DFT results

DFT-r2SCAN gives NaY2RuO6 (space group P21/c) an electrons per atom (filled shells, Y 4d) of 1.1, a band centre from the valence band top (filled shells, Y 4d) of -3.11 eV, an electrons per atom (filled shells, Ru 4d) of 5.5, a band centre from the valence band top (filled shells, Ru 4d) of -4.15 eV, an electrons per atom (filled shells, O 2p) of 4.9 and a band centre from the valence band top (filled shells, O 2p) of -2.58 eV. r2SCAN+U gives monoclinic Co3Ti(PO4)4 (space group Pm) a bulk over shear modulus of 1.25, a longitudinal sound speed of 5.99 km/s, a transverse sound speed of 3.73 km/s, a mean sound speed of 4.11 km/s, a Debye temperature of 545 K and a minimum lattice thermal conductivity of 1.5 W/(m K). DFT-r2SCAN predicts that Ti2InN MAX phase has a percent change of axes for 1 percent of volume (a) of 0.36 and a percent change of axes for 1 percent of volume (c) of 0.28. r2SCAN + spin-orbit coupling gives orthorhombic K2Ni3S4 (space group Fddd) (remark: The undoped crystal's own electrons and holes change the coefficient by 10 μV/K or more up to 10¹⁸ per cm³ at 600 K and up to 10¹⁹ at 900 K, and the second set's often at heavier doping and lower temperature too. Those values, of which some even have their sign reversed, hang on the gap, and on giving electrons and holes the same relaxation time. r2SCAN usually makes a gap too narrow. HSE06 gives these bands a gap of 2.20 eV) a undoped conductivity over relaxation time (600 K) of 0.0016 ×10¹⁸ per Ω m s and a undoped conductivity over relaxation time (900 K) of 0.054 ×10¹⁸ per Ω m s. rev-vdW-DF2 gives monoclinic AlBN2 (space group Pc) a volume of 9.1 Å³/atom. r2SCAN+rVV10 gives RbAcSeS (space group R3m) an energy above hull of 40 meV/atom, a cohesive energy of 4.71 eV/atom, a density of 5.10 g/cm³ and a formation energy with spin-orbit coupling of -2.096 eV/atom. DFT-r2SCAN predicts that orthorhombic Ba2MnN3 (space group Cmce) has a formation energy of -0.85 eV/atom. DFT-r2SCAN gives Rh3InC (space group Pm-3m) a states at the Fermi level of 0.17 per eV per atom. r2SCAN+U gives Gd2Mo2O7 (space group I41/a) a thermal pressure at 300 K (a) of 5.1 MPa/K, a thermal pressure at 300 K (b) of 5.1 MPa/K and a thermal pressure at 300 K (c) of 5.5 MPa/K. r2SCAN + spin-orbit coupling predicts that negative charge carriers (e⁻) in NASICON-type PbTi4(PO4)6 (remark: The electrons are so heavy that they may hop rather than move in bands, which the calculation assumes) has a Seebeck coefficient at 900 K (doping 1e+18 per cm³) of -900 μV/K, a Seebeck coefficient at 900 K (doping 1e+19 per cm³) of -701 μV/K, a Seebeck coefficient at 900 K (doping 1e+20 per cm³) of -503 μV/K and a Seebeck coefficient at 900 K (doping 1e+21 per cm³) of -304 μV/K. DFT-r2SCAN gives trigonal Li3LaBi2 (space group P-3m1) a strongest infrared line of 178 cm-1, a strongest infrared line's intensity of 1039 km/mol, a total infrared intensity of 2394 km/mol and a highest polar longitudinal frequency of 349 cm-1. DFT-r2SCAN predicts that hexagonal Ba2SrC6F5 (space group P-6m2) (anion: C) has an energy of hydrolysis to CH4 of -2.17 eV per H₂O.